DFT results

At the r²SCAN level, Sn4In9S17 in Pbam shows a formation energy of -0.65 eV per atom.
According to r²SCAN, Ga2CuPd4Sc in P4/mmm has a formation energy of -0.66 eV per atom.
At the HSE level, InZr4Sc in Cmmm shows a formation energy of -0.19 eV per atom.
At the r²SCAN level, La2Ni2Al in Immm shows a formation energy of -0.40 eV per atom.
According to r2SCAN+rVV10, MgAl14O30N2H6 in P-1 has a formation energy of -2.56 eV per atom.
According to PET-MAD-S 1.6 (machine-learned potential), MgZrF6 in Fm-3m has a formation energy of -3.99 eV per atom.
At the r²SCAN level, AlZr2Sc in I4/mmm shows a formation energy of -0.28 eV per atom.
According to BEEF-vdW, Mn3Sn in P63/mmc has a formation energy of 0.05 eV per atom.
At the r²SCAN level, Sn2AlTlF8 in P-1 shows a formation energy of -2.81 eV per atom.
According to GGA-PBEsol, CsSbS2 in P21/c has a formation energy of -0.75 eV per atom.
According to r²SCAN, Au2MgCaBa in I-4m2 has a formation energy of -0.65 eV per atom.
At the r²SCAN level, Mn2LaSi2 in I4/mmm shows a formation energy of -0.63 eV per atom.
According to r²SCAN, RhNiNbTa in P4mm has a formation energy of -0.33 eV per atom.
At the r2SCAN+rVV10 level, TiNaCsTe3 in C2/c shows a formation energy of -1.04 eV per atom.
At the r2SCAN+rVV10 level, La2NiSb4 in P-4m2 shows a formation energy of -0.95 eV per atom.
At the optB86b-vdW level, ScIrCoIn in F-43m shows a formation energy of -0.47 eV per atom.
According to WC, RbLiSnBr3Cl3 in P1 (remark: doubtful: it includes the strain energy of another functional's geometry) has a formation energy of -1.35 eV per atom.
According to TPSS, 4H-SiC in P63mc (P63mc configuration 2 prior to optimization) (remark: doubtful: it includes the strain energy of another functional's geometry) has a formation energy of -0.37 eV per atom. As measured, it has a formation enthalpy of -66.6 kJ/mol (4H).
According to r²SCAN, Mg5Rb2B4N8 in C2/c has a formation energy of -0.98 eV per atom.
According to r²SCAN, VCuRb2O4 in P-4 has a formation energy of -2.04 eV per atom.
At the GGA-PBEsol level, Al2Y3Mg in P4/mmm shows a formation energy of -0.34 eV per atom.
According to r²SCAN, ZnCo2Ge in P4/mmm has a formation energy of 0.01 eV per atom.
At the r²SCAN level, Ru2NiSc6 in Fmmm shows a formation energy of -0.41 eV per atom.
At the r²SCAN level, Ru2WV3 in Cmmm shows a formation energy of -0.28 eV per atom.
According to HSE, Zn3HgSn3S7 in R3m has a formation energy of -0.44 eV per atom.
According to GGA-PBEsol, AgCuCaSr3Sb2 in Pm ((2,2) superlattice) has a formation energy of -0.61 eV per atom.
According to r²SCAN, UTl4O5 in I4/m has a formation energy of -1.82 eV per atom.
According to r²SCAN, OsBa2OF6 in Cc has a formation energy of -3.17 eV per atom.
At the r2SCAN+rVV10 level, ordered Zr2Si0.75Ge0.25 in P422 shows a formation energy of -0.85 eV per atom.
At the r²SCAN level, La6SbBi5 in C2/m shows a formation energy of -1.36 eV per atom.
At the r2SCAN+rVV10 level, Sn2SrP2 in R-3m shows a formation energy of -0.62 eV per atom.
According to r²SCAN, Sc2IrGa6 in Cmmm has a formation energy of -0.56 eV per atom.